crystal & symmetry & theory & result \\
\hline
MnPd$_{7}$Sb$_{2}$Te$_{2}$ & I4/mmm & r2SCAN & number of electrons in occupied 3d states per Mn atom 5.4; mean energy of the filled manganese 3d states measured from the Fermi level -2.94 eV; number of electrons in occupied 4d states per Pd atom 9.3; mean energy of the filled palladium 4d states measured from the Fermi level -3.10 eV; number of electrons in occupied 5s states per Sb atom 1.7; mean energy of the filled antimony 5s states measured from the Fermi level -9.58 eV \\
V$_{3}$O$_{2}$Te$_{4}$ & C2/m & r2SCAN+rVV10 & number of electrons in occupied 5p states per Te atom 4.3; mean energy of the filled tellurium 5p states measured from the Fermi level -2.62 eV \\
Eu5Sn2As6 & Pbam & r2SCAN+rVV10 & number of electrons in occupied 4s states per As atom 1.5; mean energy of the filled arsenic 4s states measured from the Fermi level -11.04 eV; number of electrons in occupied 4p states per As atom 3.7; mean energy of the filled arsenic 4p states measured from the Fermi level -2.92 eV \\
AgAuTe2 & C2/m & r2SCAN+rVV10 & number of electrons in occupied 5p states per Te atom 4.4; mean energy of the filled tellurium 5p states measured from the Fermi level -3.15 eV \\
NaAmW2O8 & I-4 & r2SCAN & number of electrons in occupied 2p states per O atom 4.8; occupied O 2p band center relative to the valence band maximum -3.89 eV \\
C6H6NO8PrS & P-1 & r2SCAN+rVV10 & number of electrons in occupied 2p states per N atom 2.6; occupied N 2p band center relative to the valence band maximum -6.91 eV; number of electrons in occupied 1s states per H atom 0.6; occupied H 1s band center relative to the valence band maximum -6.22 eV; number of electrons in occupied 5d states per Pr atom 1.1; occupied Pr 5d band center relative to the valence band maximum -4.18 eV \\
Zr$_{4}$CoIr & I422 & r2SCAN & number of electrons in occupied 4d states per Zr atom 3.1; mean energy of the filled zirconium 4d states measured from the Fermi level -1.83 eV; number of electrons in occupied 3d states per Co atom 7.8; mean energy of the filled cobalt 3d states measured from the Fermi level -1.97 eV; number of electrons in occupied 5d states per Ir atom 7.9; mean energy of the filled iridium 5d states measured from the Fermi level -3.56 eV \\
Co$_{2}$Ge & P4/nmm & r2SCAN & number of electrons in occupied 3d states per Co atom 7.9; mean energy of the filled cobalt 3d states measured from the Fermi level -2.40 eV; number of electrons in occupied 4s states per Ge atom 1.5; mean energy of the filled germanium 4s states measured from the Fermi level -9.72 eV; number of electrons in occupied 4p states per Ge atom 3.1; mean energy of the filled germanium 4p states measured from the Fermi level -4.36 eV \\
CdF$_{4}$ & C2/m & r2SCAN+rVV10 & number of electrons in occupied 4d states per Cd atom 9.9; occupied Cd 4d band center relative to the valence band maximum -4.74 eV; number of electrons in occupied 2p states per F atom 5.3; occupied F 2p band center relative to the valence band maximum -2.36 eV \\
TlAlO2 & R32 & r2SCAN & number of electrons in occupied 2p states per O atom 5.2; occupied O 2p band center relative to the valence band maximum -2.64 eV \\
Sc$_{2}$Pd$_{9}$In & P4/mmm & r2SCAN & number of electrons in occupied 5p states per In atom 1.9; mean energy of the filled indium 5p states measured from the Fermi level -3.71 eV \\
Sc$_{8}$P$_{3}$Te$_{3}$Se & R-3m & r2SCAN & number of electrons in occupied 5p states per Te atom 4.7; mean energy of the filled tellurium 5p states measured from the Fermi level -3.99 eV; number of electrons in occupied 4p states per Se atom 4.7; mean energy of the filled selenium 4p states measured from the Fermi level -4.95 eV \\